Within HSE06 hybrid DFT, HgZn₄S₅ (space group I-4) is found to have a calculated bandgap energy of 2.6 eV. Within B3LYP, Ba₂B₆O₉(OH)₄ (space group P2₁) (on the r2SCAN structure) is found to have a calculated direct gap Eg^dir of 7.55 eV. BaSrIn₂Se₅ (space group I4/mcm) was studied in r2SCAN meta-GGA, where its crystal density equals 5.02 g/cm³, its energy relative to competing phases equals 229 meV per atom and its E_coh equals 3.65 eV per atom. BaPdAg₂In₄ (space group R-3m) was studied in r2SCAN meta-GGA, where its N(EF) equals 0.40 per eV per atom. Within r2SCAN meta-GGA, Sc₅CoRh₄ (space group P4/mmm) is found to have a resistivity × MFP, worst axis of 53.8 ×10⁻¹⁶ Ω m². Within r²SCAN+rVV10, C9H7ClF3NO4S (space group P-1) is found to have a minimum hydrogen–nitrogen bond distance d_min of 1.04 angstrom, a minimum carbon–hydrogen bond distance d_min of 1.08 angstrom, a minimum carbon–oxygen bond distance d_min of 1.23 angstrom, a minimum carbon–fluorine bond distance d_min of 1.33 angstrom, a shortest C–C bond length of 1.38 angstrom and a minimum oxygen–sulfur bond distance d_min of 1.43 angstrom. CsYGeBr6 (space group P312) was studied in r²SCAN+rVV10, where its distance to the convex hull equals 44 meV per atom, its E_coh equals 3.60 eV per atom and its crystal density equals 3.60 g/cm³. Within r²SCAN+rVV10, Ia-3 Y2O3(110) on P-4m2 AlInAs2(112) [zincblende (110)] is found to have a W_sep of 0.86 J m-2, a d_min (film–substrate) of 1.77 angstrom and an interface dipole of -1.89 eV.